Computed values

r2SCAN meta-GGA predicts that double perovskite Sr2LuIrO6 has a density of states at the Fermi level with spin-orbit coupling of 0.24 per eV per atom.

r2SCAN meta-GGA gives La2Pt15Au2 in R-3m a density of states at the Fermi level with spin-orbit coupling of 0.73 per eV per atom.

r2SCAN meta-GGA gives SrCaIr2 in Amm2 a density of states at the Fermi level with spin-orbit coupling of 0.46 per eV per atom.

r2SCAN meta-GGA predicts that LaRh2Sn in Pmmn has a density of states at the Fermi level with spin-orbit coupling of 0.51 per eV per atom.

r2SCAN meta-GGA gives La2RhIr3Si4 in P-4m2 a density of states at the Fermi level with spin-orbit coupling of 0.37 per eV per atom and a cohesive energy per atom with spin-orbit coupling (SOC) of 6.19 eV per atom.

r²SCAN+rVV10 predicts that SrYNiTe3 in C2/m has a density of states at the Fermi level with spin-orbit coupling of 0.28 per eV per atom.

r2SCAN meta-GGA gives NiPtAl2 in P4/mmm a density of states at the Fermi level with spin-orbit coupling of 0.41 per eV per atom and a cohesive energy per atom with spin-orbit coupling (SOC) of 5.03 eV per atom.

r2SCAN meta-GGA predicts that Ca2Au2Al in C2/m has a density of states at the Fermi level with spin-orbit coupling of 0.58 per eV per atom.

r2SCAN meta-GGA gives Hf2IrZn in P4/mmm a density of states at the Fermi level with spin-orbit coupling of 0.48 per eV per atom and a cohesive energy per atom with spin-orbit coupling (SOC) of 5.58 eV per atom.

r2SCAN meta-GGA gives La6IrGe2 in P-62m a density of states at the Fermi level with spin-orbit coupling of 1.21 per eV per atom.

r2SCAN meta-GGA predicts that Au2Zn4Sn in P42/mnm has a density of states at the Fermi level with spin-orbit coupling of 0.33 per eV per atom.

r2SCAN meta-GGA gives MnAg2Au in Pmm2 a density of states at the Fermi level with spin-orbit coupling of 0.34 per eV per atom.

r2SCAN meta-GGA predicts that NdPdSn in P-62m has a density of states at the Fermi level with spin-orbit coupling of 0.32 per eV per atom.

r2SCAN meta-GGA gives HfPd6Cu2 in C2/m a density of states at the Fermi level with spin-orbit coupling of 0.33 per eV per atom.

r²SCAN+rVV10 predicts that Ga2GeTe4 in I-42m has a density of states at the Fermi level with spin-orbit coupling of 0.11 per eV per atom.

r2SCAN meta-GGA gives ZrIr5P in P4/mmm a density of states at the Fermi level with spin-orbit coupling of 0.45 per eV per atom and a cohesive energy per atom with spin-orbit coupling (SOC) of 6.48 eV per atom.

r2SCAN meta-GGA predicts that ZrNbPt4 in C2/m has a density of states at the Fermi level with spin-orbit coupling of 0.32 per eV per atom and a cohesive energy per atom with spin-orbit coupling (SOC) of 6.32 eV per atom.

r2SCAN meta-GGA predicts that Pt2RhIn in P4/mmm has a density of states at the Fermi level with spin-orbit coupling of 0.85 per eV per atom.

r2SCAN meta-GGA predicts that U2Np3ScP6 in C2/m has a density of states at the Fermi level with spin-orbit coupling of 0.70 per eV per atom.

r2SCAN meta-GGA gives Sc2Pt9Zn in P4/mmm a density of states at the Fermi level with spin-orbit coupling of 0.76 per eV per atom and a cohesive energy per atom with spin-orbit coupling (SOC) of 5.50 eV per atom.

r2SCAN meta-GGA gives LaScAu in P4/nmm a density of states at the Fermi level with spin-orbit coupling of 0.88 per eV per atom.

r2SCAN meta-GGA gives CaYAuGa in P4mm a density of states at the Fermi level with spin-orbit coupling of 0.47 per eV per atom.

r²SCAN+rVV10 predicts that CrSiTe4 in C2/m has a density of states at the Fermi level with spin-orbit coupling of 0.29 per eV per atom.

r2SCAN meta-GGA gives La2RhAu3Al4 in P-4m2 a density of states at the Fermi level with spin-orbit coupling of 0.58 per eV per atom.